Q: What does DFT (r2SCAN) give for Zr$_6$GeTe$_2$ [P-62m, #189]?
A: The magnetic polarization J is 0.071 T and the P(E$_F$) is 21 %.